DFT results

CuAuIn in Imma
functional: BLYP
conventional cell volume: 256.5 Å³
number of atoms in the cell: 12

Cr2Ir2Co2GaSi in P-4m2
functional: DFT (PBEsol)
conventional cell volume: 99.02 Å³
number of formula units Z: 1

ThCo2 in R-3m
functional: r2SCAN meta-GGA
conventional cell volume (hexagonal axes): 584.3 Å³
number of formula units Z: 12

Pt3TeSe2 in P-3m1
functional: rev-vdW-DF2
conventional cell volume: 251.5 Å³
number of atoms in the cell: 12

TaNbB2 in Amm2
functional: DFT (PBEsol)
conventional cell volume (8 atoms): 89.15 Å³
volume per atom: 11.14 Å³

HfZrTiTeO5 in P1
functional: r2SCAN+D3(BJ)
conventional cell volume (9 atoms): 153.6 Å³

Zn in P63/mmc
functional: r2SCAN meta-GGA
conventional cell volume: 58.68 Å³
number of atoms in the cell: 4

ZrTiNi2 in Amm2
functional: r2SCAN meta-GGA
conventional cell volume: 120.8 Å³
number of formula units Z: 2

intermetallic LaZn2Pt3 in Cmmm
functional: PET-OMat-S (machine-learned potential)
conventional cell volume: 222.1 Å³
number of formula units Z: 2

intermetallic Y3Ag in P4/mmm
functional: MS-B86bl
conventional cell volume (Z = 1): 116.5 Å³

full-Heusler Co2TiSi
functional: r2SCAN+D4
conventional cell volume: 185.1 Å³
number of formula units Z: 4

lutetium platinum silicide (LuPtSi) in Pnma
functional: r2SCAN meta-GGA
conventional cell volume: 212.5 Å³
number of formula units Z: 4

intermetallic LiZn2GaAl in F222
functional: DFT-LDA
conventional cell volume (20 atoms): 330.8 Å³
volume per atom: 16.54 Å³

BeGeP2 in I-42d
functional: r2SCAN meta-GGA
conventional cell volume: 279.5 Å³
number of formula units Z: 4

strontium vanadium oxide (SrV2O5) in Pmmn
functional: r2SCAN+rVV10
conventional cell volume: 207.2 Å³
number of formula units Z: 2

indium aluminum arsenide (InAl3As4) in P1
functional: HSE06 hybrid DFT
conventional cell volume (8 atoms): 193.5 Å³

intermetallic HfNbPt14 in Cmmm
functional: PET-MAD-S 1.6 (machine-learned potential)
conventional cell volume: 499.5 Å³
number of atoms in the cell: 32

SiSn in P3m1
functional: DFT (PBEsol)
conventional cell volume: 321.0 Å³
number of formula units Z: 6
volume per atom: 26.75 Å³

InGa2Al2Sb5 in R3m
functional: r2SCAN meta-GGA
conventional cell volume (hexagonal axes): 911.4 Å³
number of formula units Z: 3
volume per atom: 30.38 Å³

Nb6Ni16Si7 in Fm-3m
functional: r2SCAN meta-GGA
conventional cell volume: 1392 Å³
number of atoms in the cell: 116
volume per atom: 12.00 Å³

manganese iron tin germanide (MnFe5Sn2Ge2) in Cm
functional: MACE-MPA-0 (machine-learned potential)
conventional cell volume: 301.5 Å³
number of formula units Z: 2

cadmium monoxide in R3m
functional: HSE06 hybrid DFT
conventional cell volume (hexagonal axes, Z = 9): 293.9 Å³

MnRu3 in P63/mmc
functional: MACE-MPA-0 (machine-learned potential)
conventional cell volume: 107.1 Å³
number of atoms in the cell: 8

InGaPAs in P3m1
functional: PBE+D3(BJ)
conventional cell volume (12 atoms): 290.8 Å³